First-principles data

When AgCa2GaTe4 (I-42m) is calculated with SevenNet-0 (machine-learned potential), the stiffness matrix element C44 is 6.10 GPa, the Poisson's ratio (Hill) is 0.405, the longitudinal wave speed c_L in a polycrystal is 3.001 km/s, the polycrystalline transverse sound velocity is 1.197 km/s and the Debye temperature derived from elastic moduli is 120.0 K. When Ti2GaAl3 (R-3m) is calculated with DFT-PBEsol, the stiffness matrix element C44 is 96.04 GPa, the Poisson's ratio (Hill) is 0.180, the longitudinal wave speed c_L in a polycrystal is 7.488 km/s, the polycrystalline transverse sound velocity is 4.676 km/s and the Debye temperature derived from elastic moduli is 615.6 K. We ran MACE-MPA-0 (machine-learned potential) on HfFeGe (P63/mmc) and found that its stiffness matrix element C44 is 36.39 GPa, its Poisson's ratio (Hill) is 0.358, its longitudinal wave speed c_L in a polycrystal is 4.091 km/s, its polycrystalline transverse sound velocity is 1.922 km/s and its Debye temperature derived from elastic moduli is 258.0 K. When Zn₂Hg₂SSe₃ (No. 156) is calculated with Stillinger-Weber (force field), the stiffness matrix element C44 is 21.22 GPa, the Poisson's ratio (Hill) is 0.326, the longitudinal wave speed c_L in a polycrystal is 3.814 km/s, the polycrystalline transverse sound velocity is 1.937 km/s and the Debye temperature derived from elastic moduli is 222.1 K. When MnFeAu4Zn2 (P4/mmm) is calculated with PET-OMat-S (machine-learned potential), the stiffness matrix element C44 is 57.53 GPa, the Poisson's ratio (Hill) is 0.419, the longitudinal wave speed c_L in a polycrystal is 3.307 km/s, the polycrystalline transverse sound velocity is 1.234 km/s and the Debye temperature derived from elastic moduli is 165.5 K. When MoAl3Cu2 (P4/mmm) is calculated with PET-MAD-S 1.6 (machine-learned potential), the stiffness matrix element C44 is 86.47 GPa, the Poisson's ratio (Hill) is 0.325, the longitudinal wave speed c_L in a polycrystal is 5.859 km/s, the polycrystalline transverse sound velocity is 2.983 km/s and the Debye temperature derived from elastic moduli is 416.3 K. When CuAl₂Se₄ (No. 121) is calculated with PET-OMAD-S (machine-learned potential), the stiffness matrix element C44 is 18.23 GPa, the Poisson's ratio (Hill) is 0.339, the longitudinal wave speed c_L in a polycrystal is 3.628 km/s, the polycrystalline transverse sound velocity is 1.792 km/s and the Debye temperature derived from elastic moduli is 212.2 K. When Hg₅S₂Se₂Te (No. 119) is calculated with DFT-PBEsol, the stiffness matrix element C44 is 20.86 GPa, the Poisson's ratio (Hill) is 0.375, the longitudinal wave speed c_L in a polycrystal is 3.009 km/s, the polycrystalline transverse sound velocity is 1.347 km/s and the Debye temperature derived from elastic moduli is 148.2 K.